Calculated properties

formula; symmetry; method; result
Pd5Fe2; C2/c, no. 15; DFT (r2SCAN); conventional cell volume (Z = 4) 402.9 Å³
Ca3AsP; Pm-3m, no. 221; PET-OMAD-S (machine-learned potential); conventional cell volume (Z = 1) 153.9 Å³
CdAs2O6 (cadmium metaarsenate); P-31m, no. 162; r²SCAN+rVV10; "conventional cell volume 98.64 Å³; number of formula units Z 1"
Bi2Sb2F15; P1; hybrid DFT (HSE06); "conventional cell volume (Z = 2) 663.9 Å³; volume per atom 17.47 Å³"
Mn2CaF6; C2/c, no. 15; r²SCAN+U; "conventional cell volume (36 atoms) 466.9 Å³; volume per atom 12.97 Å³"
Sn2Pt2MnTa; I-42d, no. 122; DFT-PBE; conventional cell volume (Z = 4) 493.2 Å³
PtOs2ReTi4; I4/mmm, no. 139; DFT-PBE; "conventional cell volume 241.8 Å³; number of formula units Z 2"
PbSnO3; R-3c; DFT (r2SCAN); conventional cell volume (hexagonal axes, Z = 6) 404.9 Å³
Hf5Ge4; Pnma, no. 62; DFT (r2SCAN); conventional cell volume (Z = 4) 669.6 Å³
B1 cadmium(II) telluride; -; DFT (LDA); "conventional cell volume 210.5 Å³; number of atoms in the cell 8"
defect chalcopyrite HgGa2Se4; I-4; MS2; conventional cell volume (14 atoms) 363.2 Å³
InAg7Se4; C2/m; DFT (LDA); "conventional cell volume (24 atoms) 510.9 Å³; volume per atom 21.29 Å³"
MgCN2; C2/m; DFT-PBEsol; conventional cell volume (8 atoms) 86.57 Å³
AgInSi2O6; I-42m, no. 121; DFT (r2SCAN); "conventional cell volume 183.4 Å³; number of atoms in the cell 20"
anti-Th3P4-type La4Sb3; -; PET-OMAD-S (machine-learned potential); "conventional cell volume 884.1 Å³; number of formula units Z 4"
Te2P2S; R-3m, no. 166; DFT (LDA); conventional cell volume (hexagonal axes, 15 atoms) 333.8 Å³
Al3P2As; C222, no. 21; PET-OMat-S (machine-learned potential); "conventional cell volume 521.1 Å³; number of atoms in the cell 24; volume per atom 21.71 Å³"
FeAsO3; Pnma, no. 62; hybrid DFT (HSE06); "conventional cell volume 216.4 Å³; number of atoms in the cell 20; volume per atom 10.82 Å³"
Cu3MgFe2O8; R-3m; r²SCAN+U; "conventional cell volume (hexagonal axes) 426.7 Å³; number of formula units Z 3"
bixbyite indium sesquioxide; -; PET-OMat-S (machine-learned potential); conventional cell volume (Z = 16) 1092 Å³
OsTaLiGe; F-43m, no. 216; DFT (r2SCAN); conventional cell volume (16 atoms) 228.5 Å³
P5Br3O9; R3m, no. 160; r²SCAN+D4; "conventional cell volume (hexagonal axes) 1056 Å³; number of atoms in the cell 51; volume per atom 20.71 Å³"
ZnCdMg2Se4; I-42m, no. 121; hybrid DFT (HSE06); "conventional cell volume 418.2 Å³; number of formula units Z 2"
Ru6Ir; R-3m, no. 166; GFN1-xTB (tight binding); "conventional cell volume (hexagonal axes) 297.9 Å³; number of formula units Z 3"
Zn3Cd2S2Te3; R3m, no. 160; DFT-PBEsol; "conventional cell volume (hexagonal axes) 797.4 Å³; number of atoms in the cell 30"
HfTi2C3; Immm, no. 71; hybrid DFT (HSE06); "conventional cell volume (12 atoms) 130.3 Å³; volume per atom 10.86 Å³"
Nb2TiVO8; C2/m; DFT-PBE; "conventional cell volume 270.6 Å³; number of formula units Z 2"
WAu3; Fm-3m; EAM (force field); "conventional cell volume 278.7 Å³; number of formula units Z 4"
CaPuP2O8; C2/m, no. 12; r²SCAN+U; "conventional cell volume 323.5 Å³; number of atoms in the cell 24"
Sr3PdP4; Immm; DFT (r2SCAN); "conventional cell volume 393.8 Å³; number of formula units Z 2; volume per atom 24.61 Å³"
Sn2CdMg2Te5; R3m, no. 160; DFT-PBEsol; conventional cell volume (hexagonal axes, 30 atoms) 1112 Å³
LiHS; Pmc21; DFT-PBEsol; "conventional cell volume 182.2 Å³; number of formula units Z 4"